Simulation summary

Within r²SCAN, tetragonal ZnMn in P4/nmm, #129 is found to have a field gradient Vzz (Mn) of -0.78 ×10²¹ V/m², a field gradient's asymmetry (Mn) of 0.00, a quadrupole coupling size (Mn) of 6.20 MHz, a highest NQR line (Mn) of 1.86 MHz, a field gradient Vzz (Zn) of -0.06 ×10²¹ V/m² and a field gradient's asymmetry (Zn) of 0.00.
Electron carriers in triclinic SrH₄P₂O₆ in P-1, #2 was studied in HSE06+SOC, where its Seebeck coefficient at 600 K (doping 1e+18 per cm³) equals -767 μV/K, its Seebeck coefficient at 600 K (doping 1e+19 per cm³) equals -569 μV/K, its Seebeck coefficient at 600 K (doping 1e+20 per cm³) equals -371 μV/K and its Seebeck coefficient at 600 K (doping 1e+21 per cm³) equals -179 μV/K.
rhombohedral ZrAg₆F₁₂ in R-3, #148 was studied in r²SCAN, where its field gradient Vzz (Ag) equals 2.62 ×10²¹ V/m², its field gradient's asymmetry (Ag) equals 0.42, its field gradient Vzz (Zr) equals 2.29 ×10²¹ V/m², its field gradient's asymmetry (Zr) equals 0.00, its quadrupole coupling size (Zr) equals 9.74 MHz and its highest NQR line (Zr) equals 2.92 MHz.
Within r²SCAN, tetragonal Pd₂₁Ge₈(101) surface in I4₁/a, #88 (outermost layer Pd, subsurface Pd₃Ge) is found to have a work function of 4.64 eV.
tetragonal PtRuScY in P4mm, #99 was studied in r²SCAN, where its states at Fermi level with spin-orbit coupling equals 0.25 per eV per atom and its cohesive energy with spin-orbit coupling equals 5.74 eV/atom.
Within r²SCAN+SOC, electron carriers in monoclinic Y₄N₂Se₂S in C2/m, #12 is found to have a Seebeck coefficient at 300 K (doping 1e+18 per cm³) of -588 μV/K, a Seebeck coefficient at 300 K (doping 1e+19 per cm³) of -390 μV/K, a Seebeck coefficient at 300 K (doping 1e+20 per cm³) of -196 μV/K and a Seebeck coefficient at 300 K (doping 1e+21 per cm³) of -32 μV/K.
monoclinic NdSO₅H in P2₁/c, #14 was studied in r²SCAN (remark: 4f levels left out), where its gap slope with pressure equals 11.3 meV/GPa, its calculated gap slope with log volume equals -1.00 eV and its hydrostatic bulk modulus equals 88.5 GPa.
Within r²SCAN shifted to the HSE06 gap, CsSc3(SeO3)2F6 in P-3m1 is found to have a refractive index at 589 nm (across c) of 1.70 and a refractive index at 589 nm (along c) of 1.57.
triclinic Sc₅O₇ in P-1, #2 was studied in r²SCAN, where its density equals 3.80 g/cm³, its energy above competing phases equals 109 meV/atom, its cohesive energy equals 6.98 eV/atom and its states at Fermi level equals 0.26 per eV per atom.
orthorhombic MgBaSi(010) surface in Pnma, #62 (9.5 Å film) was studied in GGA-PBEsol, where its surface electron affinity equals 2.75 eV.
Sr9Sn3O2 in P-3m1 was studied in r²SCAN+rVV10, where its shear modulus equals 34 GPa and its Young's modulus equals 79 GPa.
Within HSE12s, trigonal NbCu₂As₂ in P-3m1, #164 is found to have a volume of 16.3 Å³/atom.